Simulation summary

Mn$_{2}$AuGe in P4/mmm
functional: DFT (PBEsol)
wavenumber of the lowest-lying optical phonon at the Brillouin zone centre (negative if imaginary): 104.7 cm⁻¹

SrAu$_{2}$In$_{5}$ in C2/m
functional: MACE-MPA-0 (machine-learned potential)
wavenumber of the lowest-lying optical phonon at the Brillouin zone centre (negative if imaginary): 31.92 cm⁻¹

GaSbSe$_{4}$ in P-42c, on the lattice of GaPSe4
functional: rVV10
wavenumber of the lowest-lying optical phonon at the Brillouin zone centre (negative if imaginary): 25.99 cm⁻¹

Ba2ZnSeO6 in Fm-3m, -1.2% biaxial strain in the (001) plane
functional: r2SCAN meta-GGA
wavenumber of the lowest-lying optical phonon at the Brillouin zone centre (negative if imaginary): 85.37 cm⁻¹